Computed values

Crystal & Symmetry & Method & AMSET hole drift mobility at T = 900 K [cm² V⁻¹ s⁻¹] & (S²σ)_max for hole doping (AMSET, T = 900 K) [μW/(cm K²)] & Thermoelectric power from AMSET for 10¹⁹ holes/cm³ at 900 K [μV K⁻¹] & Maximum p-type thermoelectric figure of merit at 900 K (assumed κ_L) & μ_h (AMSET, 900 K, second-best axis) [cm² V⁻¹ s⁻¹] & Hole POP scattering rate at 900 K (undoped crystal) [per ps] \\
\hline
zirconium tin telluride (ZrSnTe4) & Cmc21 & AMSET without the carriers' screening of phonons (r2SCAN's bands fitted to HSE06's, with spin-orbit coupling) & 36 & 10.7 & 293 & 0.66 & 32 & 92.5 \\